Simulation summary

DFT-r2SCAN predicts that Cu3MoO3 (P2_1/m) has an enthalpy of formation of -1.14 eV atom⁻¹.
DFT-r2SCAN gives Au substituting for Si in chalcopyrite MgSiAs2 (I-42d) (6.25% Au) (remark: doubtful: the moment doesn't fit the electron count, so bands are partly filled on this k-mesh) a total spin moment per cell of 0.500 Bohr magnetons and a maximum atom-resolved spin moment of 0.056 Bohr magnetons.
LDA+SOC gives AlGePS (P3m1) (with the lattice vectors of AlPSiS) a conduction-band effective mass of 0.49 m0.
r2SCAN+rVV10 predicts that glassy Al29.2P4.5Si3.7O62.5 (remark: a learned potential made the glass) has a harmonic specific heat at 100 K of 0.233 J/g·K, a harmonic specific heat at 150 K of 0.398 J/g·K, a harmonic specific heat at 200 K of 0.545 J/g·K, a harmonic specific heat at 250 K of 0.667 J/g·K, a harmonic specific heat at 300 K of 0.766 J/g·K and a harmonic specific heat at 400 K of 0.907 J/g·K.
DFT-r2SCAN gives AlH3 (R-3c) an electron effective mass for density of states calculations of 0.35 m0, an effective conduction band density of states (300 K) of 5.2e+18 cm⁻³, a CB1–CB2 separation of 3.38 eV, an effective mass of holes of 2.4 m0, an effective hole mass for density of states calculations of 15 m0 and a VB effective density of states at 300 K of 1.5e+21 cm⁻³.
r2SCAN+rVV10 predicts that Br12Fr5Sb2 (C2/m) has a PDOS(EF) of antimony 5s orbitals per eV per atom of Sb of 0.70, a PDOS(EF) of antimony 5p orbitals per eV per atom of Sb of 0.011 and a PDOS(EF) of bromine 4p orbitals per eV per atom of Br of 0.41.
BEEF-vdW gives the AgCl3Mg (110) surface (P2_1/m) (13.1 Å slab) (remark: doubtful: it includes the strain energy of another functional's geometry) a surface energy σ of 0.23 J m-2.
DFT-r2SCAN predicts that FeO6Tl3 (Cmc2_1) has an absolute local spin moment on Fe including SOC of 3.54 Bohr magnetons.
DFT-r2SCAN gives MnIrGe2 (C2/m) a ⟨V_Bader⟩(Mn) of 10.9 Å^3, a ⟨V_Bader⟩(Ir) of 19.4 Å^3 and a ⟨V_Bader⟩(Ge) of 16.0 Å^3.
r2SCAN+rVV10 gives (NH4)2Se2 (Amm2) an energy above the convex hull of 0.0 meV atom⁻¹, an atomisation energy per atom of 3.11 eV atom⁻¹ and a density ρ of 2.19 g/cm³.
r2SCAN+rVV10 predicts that C10H10Li2O8S2 (P2_1/c) has a bulk modulus divided by modulus of rigidity of 2.92, a longitudinal speed of sound of 4.57 km/s, a shear-wave speed cs of 2.22 km/s, a vm of 2.49 km/s, a θD of 343 K and a glass limit of κ_lat of 1.1 W/(m·K).
r2SCAN+rVV10 gives Cmce Bi2TeO6(010) on P-4m2 Ga2AsP(001) [zincblende (100)] a work of separation of 1.92 J m-2, a shortest interfacial contact distance of 1.57 Å and an interface dipole Δ of 2.02 eV.
r2SCAN+SOC predicts that n-type carriers in BaCaSb2Zn (Cmc2_1) (remark: The undoped crystal's own electrons and holes change the coefficient by 10 μV/K or more up to 10¹⁸ per cm³ at 300 K, up to 10¹⁹ at 600 K and up to 10¹⁹ at 900 K, and the second set's often at heavier doping and lower temperature too. Those values hang on the gap, and on giving electrons and holes the same relaxation time. r2SCAN usually makes a gap too narrow. HSE06 gives these bands a gap of 0.36 eV) has a maximum power factor divided by relaxation time at 300 K of 3.6 ×10¹⁰ W/(m K² s), a maximum power factor divided by relaxation time at 600 K of 9.9 ×10¹⁰ W/(m K² s) and a maximum power factor divided by relaxation time at 900 K of 19 ×10¹⁰ W/(m K² s).
MACE-MPA-0 (machine-learned potential) predicts that CuGa8NiRh6 (I4/mmm) has a bulk elastic modulus of 165 GPa.
r2SCAN with HSE06 band edges predicts that O vacancy in wolframite-type MgWO4 (P2/c) (site 4g at 0.28 0.39 0.06, in the growth that favours it most) (remark: further charges may be stable) has a defect formation energy at the valence band maximum (q = +2) of -4.50 eV, a defect formation energy at the valence band maximum (q = +1) of -1.38 eV and a defect formation energy at the valence band maximum (q = 0) of 2.22 eV.
LDA (VWN) gives TaV2Ge2 (P4/mbm) a near-Fermi-level density of states (DOS, window half-width ≈ 0.2 eV) of 0.883 states/eV per atom.
DFT-r2SCAN predicts that Au2CaGa2Zn (P-3m1) has an unscreened free-carrier plasma energy ħω_p of 6.30 eV, a smallest principal Drude plasma energy ħω_p of 3.36 eV, a lowest-energy plasmon of 12.64 eV, a plasmonic quality factor −ε1/ε2 at 633 nm of 0.12, a solar absorptance of an opaque sample of 34 % and a T_vis of a 10 nm film of 21 %.
DFT-r2SCAN predicts that AuCu4Sb3Sr2 (P-4m2) has a L* of 72, a CIELAB red-green coordinate a* of 7, a b* coordinate in CIELAB colour space of 0.00 and a C* of 7.
r2SCAN with HSE06 band edges gives a Cl-for-O substitution in BaO5Ti2 (Pnma) (4c (0.1, 0.25, 0.92)) (remark: further charges may be stable) a zero-phonon transition energy for hole capture by the q = 0 defect of 3.94 eV, a relaxation energy E_rel (hole capture, initial charge 0) of 0.77 eV, a mean phonon energy of the q → q + 1 hole-capture transition with q = 0 of 82 meV, a lower-bound estimate of the Huang–Rhys parameter S for hole trapping in charge state 0 of 9.5, a classical activation energy for non-radiative capture of a hole by the defect with charge 0 of 3.23 eV and an emission peak energy for radiative hole capture in charge state 0 of 3.16 eV.
DFT-HSE06 gives AlInO3 (C2/m) a computed Eg of 4.31 eV.
DFT-r2SCAN predicts that F12TcTl2Zn3 (R-3m) has a cell volume per atom of 16.0 Å3/atom.
DFT-r2SCAN predicts that Mn3NSi (Cmcm) has a main component Vzz of the EFG tensor at Si of 3.26 ×10²¹ V/m², an EFG asymmetry (Si) of 0.02, a main component Vzz of the EFG tensor at N of 0.56 ×10²¹ V/m², an EFG asymmetry (N) of 0.93, a N quadrupolar coupling constant CQ (absolute value) of 0.279 MHz and a highest nuclear quadrupole resonance frequency of nitrogen of 0.274 MHz.
r2SCAN with HSE06 band edges gives a Zn vacancy in O6PdSr3Zn (R-3c) an E(2−/−) - E_VBM of 1.48 eV and an E_CBM - E(2−/−) of 2.34 eV.
r2SCAN+rVV10 gives BiInSn2 (P4/mmm) a real part of the dielectric constant at a wavelength of 633 nm of -29 and an imaginary part of the dielectric function at 633 nm of 25.
r2SCAN+rVV10 shifted to the HSE06 gap predicts that AsBi3S6 (Cmc2_1) has a computed absorption onset relative to the band gap of 0.13 eV, an energy at which direct absorption first reaches 10 per micrometre of 2.21 eV, a coefficient of direct absorption for 589 nm light of 5.4 per μm and a photovoltaic efficiency limit of a 0.5 μm film from direct optical transitions of 19.4 %.
DFT-r2SCAN gives Sr3Al3Ge2SbO14 (P321) a Fröhlich polaron constant α of conduction electrons of 2.69, an electron polaron stabilization energy of 142 meV, an electron polaron effective mass of 0.76 m0, a valence-band Fröhlich constant of 8.60 and a mean longitudinal optical phonon energy of 51 meV.
r2SCAN shifted to the HSE06 gap+SOC predicts that BiGaO3 (Pnma) has an energy at which direct absorption first reaches 1 per micrometre of 3.61 eV, a computed absorption onset relative to the band gap of 0.33 eV, an energy at which direct absorption first reaches 10 per micrometre of 3.66 eV, a coefficient of direct absorption for 589 nm light of 0.00 per μm and a photovoltaic efficiency limit of a 0.5 μm film from direct optical transitions of 0.8 %.
DFT-PBEsol predicts that CoIrTa (P6_3/mmc) (remark: without LO-TO splitting) has an ω_max(Γ) of 246 cm-1.
r2SCAN+U predicts that β-MnO2 (P4_2/mnm) has a shortest Mn–O bond length of 1.88 Å.
r2SCAN+rVV10 predicts that Fm-3m ThN(100) on Fm-3m Ag(111), fit 2 has a work of separation of 1.93 J m-2, a shortest interfacial contact distance of 3.07 Å and a work function of the film minus that of the substrate of -2.02 eV.
DFT-PBEsol gives cubic SrHfO3 (Pm-3m) (at 10 GPa) (remark: doubtful: two programs disagree under PBEsol) a lowest Γ-point phonon frequency excluding acoustic modes (imaginary reported as negative) of -42.99 cm-1.
DFT-r2SCAN predicts that HfAuB (Cmcm) has an Im ε_inter at ħω = 3 eV of 14 and an Im ε_inter at ħω = 5 eV of 8.5.